Task: estimate the r²SCAN+rVV10 result for Y6RhBi2 (P-62m, #189).
Answer: total spin moment 3.46 μB/formula unit

Task: estimate the HSE result for La2Y2Hf3O12 (P-1, #2).
Answer: total spin moment 0.00 μB/formula unit

Task: estimate the r²SCAN result for Li3(N3)Br2 (C2/m, #12).
Answer: total spin moment 0.00 μB/formula unit

Q: What does GGA-PBE give for RbI (Cmcm)?
A: The total spin moment is 0.00 μB/formula unit.

Q: What does WC give for FeMn2Pt (P4/mmm, #123) (remark: doubtful)?
A: The total spin moment is 1.71 μB/formula unit.

Q: What does r²SCAN+rVV10 give for Ni2O(CN2) (P-6m2, #187)?
A: The total spin moment is 0.00 μB/formula unit.

Q: What does PBEsol+SOC give for SmIr2Ge2 (I4/mmm, #139) (remark: another spin order may be lower)?
A: The total spin moment is 5.67 μB/formula unit.

Q: What does r²SCAN give for LaMoO4 (C2/c, #15) (remark: other calculations of this phase find no net moment)?
A: The total spin moment is 1.00 μB/formula unit.